- HfNbTa2C4 (P2/m, monoclinic): PET-OMat-S (machine-learned potential) cell volume V 92.51 Å³, number of atoms in the cell 8, volume per atom 11.56 Å³
- ordered Bi2Se0.75S0.25 (P3m1, trigonal): PET-OMAD-S (machine-learned potential) cell volume V 356.8 Å³, number of atoms in the cell 12
- LiYZn6P5 (I4mm): PBE+D3(BJ) cell volume V 449.3 Å³, number of atoms in the cell 26, volume per atom 17.28 Å³
- SmAgUO5 (P2_1/c, monoclinic): r²SCAN cell volume V 467.8 Å³, number of formula units Z 4
- MnCu4Sn (F-43m, cubic): r²SCAN cell volume V (24 atoms) 332.2 Å³
- Pb4SSe3 (P-6m2): SCAN cell volume V 277.3 Å³, number of atoms in the cell 8, volume per atom 34.67 Å³
- TaCo3 (R-3m, rhombohedral): PBE cell volume V (hexagonal axes, Z = 9) 431.1 Å³
- CoAuCu2Sn4 (P3m1, trigonal): PBE cell volume V 157.2 Å³, number of formula units Z 1, volume per atom 19.65 Å³